DFT results

According to rVV10, ScSiS3 in P-31m has a cell volume of 216.6 Å³ and a number of atoms in the cell of 10.

According to HSE, Zr2Ti2Zn in Cmmm has a unit cell volume of 384.2 Å³ and a number of formula units Z of 4.